Al₂Ir₂MnCrTi₂ (space group P-4m2, no. 115) by r2SCAN => cohesive energy with spin-orbit coupling 5.24 eV/atom
IrPtZnO₆ (space group P-31c, no. 163) by r2SCAN => cohesive energy with spin-orbit coupling 4.17 eV/atom
Nb₆HfCl₁₈ (space group R-3, no. 148) by r2SCAN+rVV10 => cohesive energy with spin-orbit coupling 4.51 eV/atom
PtCa₄O₆ (space group R-3c, no. 167) by r2SCAN => cohesive energy with spin-orbit coupling 5.36 eV/atom
Pt₃Li₄O₈ (space group R-3m, no. 166) by r2SCAN => cohesive energy with spin-orbit coupling 4.27 eV/atom
IrNaRb₂O₆ (space group Fm-3m, no. 225) by r2SCAN => cohesive energy with spin-orbit coupling 3.73 eV/atom
Ti₂HfCaO₇ (space group P-1, no. 2) by r2SCAN => cohesive energy with spin-orbit coupling 6.91 eV/atom
W₂ScNaO₈ (space group P2/c, no. 13) by r2SCAN => cohesive energy with spin-orbit coupling 6.26 eV/atom
Rb₂XeF₈ (space group Imm2, no. 44) by r2SCAN => cohesive energy with spin-orbit coupling 2.39 eV/atom
TaMg₂LaN₄ (space group Pmn2₁, no. 31) by r2SCAN => cohesive energy with spin-orbit coupling 5.60 eV/atom